DFT-r2SCAN gives orthorhombic CaNi₆In₆ [Immm] (remark: metallic, and in good metals electrons carry most of the heat) a B/G of 2.16, a speed of longitudinal sound waves of 4.67 km/s, a transverse acoustic velocity of 2.49 km/s, a mean acoustic wave velocity of 2.79 km/s, a TD of 327 K and an amorphous limit of the lattice thermal conductivity of 0.83 W/m-K. DFT-r2SCAN gives tetragonal YCr₂Fe₂ [I4/mmm] (remark: metallic, and in good metals electrons carry most of the heat) a B/G of 1.35, a speed of longitudinal sound waves of 4.76 km/s, a transverse acoustic velocity of 2.90 km/s, a mean acoustic wave velocity of 3.21 km/s, a TD of 378 K and an amorphous limit of the lattice thermal conductivity of 0.92 W/m-K. r2SCAN+U predicts that tetragonal Ba₂YTi₃O₈ [P4/mmm] (remark: metallic, and in good metals electrons carry most of the heat) has a B/G of 1.84, a speed of longitudinal sound waves of 6.45 km/s, a transverse acoustic velocity of 3.62 km/s, a mean acoustic wave velocity of 4.03 km/s, a TD of 511 K and an amorphous limit of the lattice thermal conductivity of 1.4 W/m-K. DFT-r2SCAN predicts that tetragonal NiGaAl₄ [I4₁/amd] (remark: metallic, and in good metals electrons carry most of the heat) has a B/G of 1.59, a speed of longitudinal sound waves of 6.81 km/s, a transverse acoustic velocity of 3.98 km/s, a mean acoustic wave velocity of 4.42 km/s, a TD of 518 K and an amorphous limit of the lattice thermal conductivity of 1.3 W/m-K. DFT-r2SCAN predicts that tetragonal CuAu₄Zn₅ [P4/mmm] (remark: metallic, and in good metals electrons carry most of the heat) has a B/G of 5.68, a speed of longitudinal sound waves of 3.58 km/s, a transverse acoustic velocity of 1.35 km/s, a mean acoustic wave velocity of 1.53 km/s, a TD of 185 K and an amorphous limit of the lattice thermal conductivity of 0.57 W/m-K. DFT-r2SCAN predicts that rhombohedral Sc₄Hf₃TaN₈ [R3̄m] (remark: metallic, and in good metals electrons carry most of the heat) has a B/G of 1.36, a speed of longitudinal sound waves of 7.35 km/s, a transverse acoustic velocity of 4.48 km/s, a mean acoustic wave velocity of 4.95 km/s, a TD of 657 K and an amorphous limit of the lattice thermal conductivity of 1.8 W/m-K. DFT-r2SCAN gives monoclinic AgCuF₄ [P2₁/c] a B/G of 2.48, a speed of longitudinal sound waves of 3.86 km/s, a transverse acoustic velocity of 1.98 km/s, a mean acoustic wave velocity of 2.21 km/s, a TD of 280 K and an amorphous limit of the lattice thermal conductivity of 0.79 W/m-K. DFT-r2SCAN gives rhombohedral YMg₂Pd₄Al [R3̄m] (remark: metallic, and in good metals electrons carry most of the heat) a B/G of 3.27, a speed of longitudinal sound waves of 4.52 km/s, a transverse acoustic velocity of 2.10 km/s, a mean acoustic wave velocity of 2.37 km/s, a TD of 275 K and an amorphous limit of the lattice thermal conductivity of 0.74 W/m-K. DFT-r2SCAN predicts that Pd5InAl [P4/mmm] (remark: metallic, and in good metals electrons carry most of the heat) has a B/G of 3.39, a speed of longitudinal sound waves of 4.59 km/s, a transverse acoustic velocity of 2.11 km/s, a mean acoustic wave velocity of 2.38 km/s, a TD of 281 K and an amorphous limit of the lattice thermal conductivity of 0.77 W/m-K. DFT-r2SCAN predicts that orthorhombic Sc₆RuPt₅ [Cmmm] (remark: metallic, and in good metals electrons carry most of the heat) has a B/G of 4.39, a speed of longitudinal sound waves of 4.31 km/s, a transverse acoustic velocity of 1.80 km/s, a mean acoustic wave velocity of 2.03 km/s, a TD of 234 K and an amorphous limit of the lattice thermal conductivity of 0.65 W/m-K. DFT-r2SCAN gives Rh5PtAl6 [Cmmm] (remark: metallic, and in good metals electrons carry most of the heat) a B/G of 2.26, a speed of longitudinal sound waves of 6.12 km/s, a transverse acoustic velocity of 3.23 km/s, a mean acoustic wave velocity of 3.61 km/s, a TD of 453 K and an amorphous limit of the lattice thermal conductivity of 1.2 W/m-K. DFT-r2SCAN gives tetragonal FrKN₄ [I4₁/amd] (remark: metallic, and in good metals electrons carry most of the heat) a B/G of 2.81, a speed of longitudinal sound waves of 2.78 km/s, a transverse acoustic velocity of 1.37 km/s, a mean acoustic wave velocity of 1.53 km/s, a TD of 160 K and an amorphous limit of the lattice thermal conductivity of 0.38 W/m-K. DFT-r2SCAN predicts that monoclinic Co₂PS₃ [P2₁] has a B/G of 1.41, a speed of longitudinal sound waves of 7.24 km/s, a transverse acoustic velocity of 4.37 km/s, a mean acoustic wave velocity of 4.84 km/s, a TD of 603 K and an amorphous limit of the lattice thermal conductivity of 1.6 W/m-K. DFT-r2SCAN predicts that hexagonal Hf₆AuBi₂ [P6̄2m] (remark: metallic, and in good metals electrons carry most of the heat) has a B/G of 2.23, a speed of longitudinal sound waves of 3.74 km/s, a transverse acoustic velocity of 1.98 km/s, a mean acoustic wave velocity of 2.21 km/s, a TD of 234 K and an amorphous limit of the lattice thermal conductivity of 0.54 W/m-K. DFT-r2SCAN predicts that ZrNbGa [I4/mmm] (remark: metallic, and in good metals electrons carry most of the heat) has a B/G of 2.85, a speed of longitudinal sound waves of 5.24 km/s, a transverse acoustic velocity of 2.56 km/s, a mean acoustic wave velocity of 2.88 km/s, a TD of 322 K and an amorphous limit of the lattice thermal conductivity of 0.81 W/m-K. r2SCAN+rVV10 gives Ba2AgAs [Fm-3m] a B/G of 1.61, a speed of longitudinal sound waves of 3.35 km/s, a transverse acoustic velocity of 1.95 km/s, a mean acoustic wave velocity of 2.17 km/s, a TD of 204 K and an amorphous limit of the lattice thermal conductivity of 0.40 W/m-K.